Computed values

Cu2 Mg1 Se4 Si1 (space group Pmn21) | r2SCAN meta-GGA | band gap's slope at 300 K: -0.33 meV/K | band gap's zero point shift: -83 meV | band gap's shift at 300 K: -142 meV | band gap's change from 0 to 300 K: -59 meV | mean electronic permittivity: 7.00
ScGa3N4 (space group Cm) | r2SCAN meta-GGA | band gap's slope at 300 K (by vibrations at a fixed lattice): -0.44 meV/K | band gap's zero point shift (by vibrations at a fixed lattice): -227 meV | band gap's shift at 300 K (by vibrations at a fixed lattice): -308 meV
O5 Si1 Y2 (space group P21/c) | r2SCAN meta-GGA | band gap's slope at 300 K (by thermal expansion): -0.09 meV/K | band gap's zero point shift (by thermal expansion): -22 meV | band gap's shift at 300 K (by thermal expansion): -39 meV